Simulation summary

Formula; Symmetry; Method; Calculated gap of one spin [eV]
Ag2Pt3O8; C2/m; hybrid DFT (HSE06); 3.20
Cu3CrSe4; P-43m; hybrid DFT (HSE06); 2.93
Na3ScF7; Cm; hybrid DFT (HSE06); 9.54
Sr3Fe2NbO9; P-3m1; hybrid DFT (HSE06); 2.63
InCrBr2Cl; P4/mmm; hybrid DFT (HSE06); 3.42
Sr3Co2O7; I4/mmm; hybrid DFT (HSE06); 1.71
YCu6O8Br; Fm-3m; hybrid DFT (HSE06); 2.39
KCrBrCl2; P4/mmm; hybrid DFT (HSE06); 5.47
Pt2AlO6; Pnnm; hybrid DFT (HSE06); 2.86
Na2Cd2F7; Cmmm; hybrid DFT (HSE06); 6.54
Cm6HfO12; R-3; hybrid DFT (HSE06); 5.61
Ag8MnSe6; Pmn21; hybrid DFT (HSE06); 1.38
Ca3WN3; P63/m; hybrid DFT (HSE06); 2.64
FeInUSe3; Cmcm; hybrid DFT (HSE06); 2.26
Li2YMnSe4; P2/m; hybrid DFT (HSE06); 2.45
Y2NiFeO6; P21/c; hybrid DFT (HSE06); 3.72
Ba3AcMn2O8; Amm2; hybrid DFT (HSE06); 4.12
Cs3Be2Cl8; R-3m; hybrid DFT (HSE06); 7.33
Ba3Sc2ZrO9; P-3m1; hybrid DFT (HSE06); 5.79
Rb6NbP4; P63mc; hybrid DFT (HSE06); 1.66
MnSe2Br; C2/m; hybrid DFT (HSE06); 1.93
Mn4AuS8; F-43m; hybrid DFT (HSE06); 1.62